Simulation summary

| compound | symmetry | method | remark | result |
|---|---|---|---|---|
| BaPtSi₃ | I4mm | r2SCAN+D3(BJ) | - | cell volume V 193.8 Å³; number of atoms in the cell 10 |
| lanthanum orthophosphate | P2₁/c | DFT-LDA | - | cell volume V 294.2 Å³; number of atoms in the cell 24 |
| Mg₃Zn₅Pt₄O₁₆ | Cmm2 | r2SCAN meta-GGA | - | cell volume V 1239 Å³; number of formula units Z 4 |
| Sc2Fe3Si | P63/mmc | r2SCAN meta-GGA | - | cell volume V (12 atoms) 173.9 Å³ |
| NaPb2SbS4 | Fmm2 | r2SCAN+rVV10 | - | cell volume V 808.6 Å³; number of formula units Z 4; volume per atom 25.27 Å³ |
| Ca₃Ga₄Si₂ | C2/m | r2SCAN meta-GGA | - | cell volume V 398.8 Å³; number of formula units Z 2 |
| K₃La₃PuO₈ | R-3m | r2SCAN meta-GGA | - | cell volume V (hexagonal axes) 874.4 Å³; number of atoms in the cell 45 |
| disodium oxide | Fm-3m | DFT (PBEsol) | - | cell volume V 169.0 Å³; number of atoms in the cell 12 |
| Ga₃PAs₂ | P-3m1 | DFT (PBEsol) | - | cell volume V 107.5 Å³; number of atoms in the cell 6; volume per atom 17.92 Å³ |
| Pt₂NiPdSi₂ | P-4m2 | PET-OMat-S (machine-learned potential) | - | cell volume V 83.04 Å³; number of atoms in the cell 6 |
| Ni5Cu | P-6m2 | EAM (force field) | - | cell volume V (6 atoms) 66.96 Å³ |
| Nb₆CN₂ | P312 | DFT (PBEsol) | - | cell volume V 119.9 Å³; number of formula units Z 1; volume per atom 13.32 Å³ |
| Y₂ZrRh₃ | P-3m1 | r2SCAN meta-GGA | - | cell volume V (6 atoms) 115.1 Å³ |
| NiO2 | Pnnm | r2SCAN meta-GGA | - | cell volume V 51.12 Å³; number of atoms in the cell 6 |
| InGaSe₃ | R32 | MACE-MPA-0 (machine-learned potential) | - | cell volume V (hexagonal axes, 30 atoms) 729.6 Å³ |
| AgSiTe2 | P-1 | r2SCAN+rVV10 | - | cell volume V 472.8 Å³; number of atoms in the cell 16 |
| RbO | P6₃/mmc | MACE-MPA-0 (machine-learned potential) | - | cell volume V (8 atoms) 181.5 Å³ |
| ordered Sc₀.₅In₀.₅N | R-3m | r2SCAN meta-GGA | - | cell volume V (hexagonal axes) 144.9 Å³; number of atoms in the cell 12 |
| Tl2AgI3 | R-3 | r2SCAN+rVV10 | - | cell volume V (hexagonal axes) 1855 Å³; number of formula units Z 9; volume per atom 34.35 Å³ |
| Zr₂TiSe₆ | P-31m | rVV10 | - | cell volume V (9 atoms) 223.9 Å³; volume per atom 24.88 Å³ |
| rhombohedral sulphur | - | DFT (PBE) | it relaxed far from the starting structure | cell volume V (hexagonal axes, 18 atoms) 599.2 Å³; volume per atom 33.29 Å³ |
| Fe₇CoN₂ | I4/mmm | r2SCAN meta-GGA | doubtful: two programs disagree under PBEsol | cell volume V (20 atoms) 216.1 Å³ |
| Sc6Ga2N | Fm-3m | DFT (PBEsol) | - | cell volume V (36 atoms) 655.9 Å³ |
| Nb₅V₂C₃N₄ | Imm2 | DFT (PBEsol) | - | cell volume V (Z = 2) 285.1 Å³; volume per atom 10.18 Å³ |